Simulation summary

| crystal | space group | theory | remark | result |
|---|---|---|---|---|
| Bi2MnO8Ru | Cmmm | r2SCAN+U | may be too low, without LO-TO splitting | maximum phonon frequency 668 1/cm |
| Ga3AsTeSe2 | Cm | r2SCAN+rVV10 | - | maximum phonon frequency 297 1/cm; maximum ωLO(Γ) 297 1/cm; mean phonon frequency 157 1/cm; equivalent Debye temperature for the first phonon frequency moment 301 K; largest phonon DOS gap 9 1/cm; zero-point energy 29.2 meV/atom |
| Fe3Co4Ge2 | P-3m1 | DFT (r2SCAN) | - | maximum phonon frequency 298 1/cm; mean phonon frequency 210 1/cm; equivalent Debye temperature for the first phonon frequency moment 403 K; largest phonon DOS gap 0 1/cm; zero-point energy 39.0 meV/atom; constant-volume specific heat (Cv, 298 K) 0.374 J/g·K |
| CrMn2Se6V | R3 | DFT (r2SCAN) | - | maximum phonon frequency 244 1/cm; mean phonon frequency 156 1/cm; equivalent Debye temperature for the first phonon frequency moment 300 K; largest phonon DOS gap 0 1/cm; zero-point energy 29.1 meV/atom; constant-volume specific heat (Cv, 298 K) 0.345 J/g·K |